First-principles data

| formula | space group | functional | D(E) averaged from about 0.4 eV below to about 0.4 eV above E_F [states/eV per atom] |
|---|---|---|---|
| Ti4Ir | I4/m | DFT-r2SCAN | 1.182 |